PBE run on MgZnSe2 (magnesium zinc selenide) (No. 156) finished: conventional cell volume = 101.1 Å³, number of formula units Z = 1, volume per atom = 25.27 Å³
r2SCAN+rVV10 run on AgBiSBr2 (No. 63) finished: conventional cell volume (Z = 4) = 516.2 Å³
SevenNet-0 (machine-learned potential) run on BaPdO3 (barium palladium oxide) (No. 186) finished: conventional cell volume (10 atoms) = 158.7 Å³
r2SCAN run on GdAg16Al7B8O32 (No. 82) finished: conventional cell volume = 1426 Å³, number of atoms in the cell = 128
HSEsol run on CuGe2As3 (No. 9) finished: conventional cell volume (Z = 4) = 513.5 Å³
HSE06 run on Hf2Ta2GaSi (hafnium tantalum gallium silicide) (No. 5) finished: conventional cell volume = 211.6 Å³, number of atoms in the cell = 12, volume per atom = 17.63 Å³
PBEsol run on Cu2CaGeSe4 (I-42m) finished: conventional cell volume = 376.0 Å³, number of atoms in the cell = 16
r2SCAN run on Ac2ZnTiO6 (actinium zinc titanium oxide) (No. 99) finished: conventional cell volume = 127.8 Å³, number of atoms in the cell = 10, volume per atom = 12.78 Å³
PBEsol run on WRu3O8 (tungsten ruthenium oxide) (No. 71) finished: conventional cell volume = 253.7 Å³, number of atoms in the cell = 24
r2SCAN+SOC run on Sc3In4Si2 (scandium indium silicide) (No. 189) finished: conventional cell volume = 189.7 Å³, number of atoms in the cell = 9, volume per atom = 21.08 Å³
PET-OMat-S (machine-learned potential) run on Cd2TeO (No. 115) finished: conventional cell volume (4 atoms) = 100.2 Å³, volume per atom = 25.05 Å³
EAM (force field) run on FePd2Ni intermetallic (No. 10) finished: conventional cell volume (Z = 1) = 53.00 Å³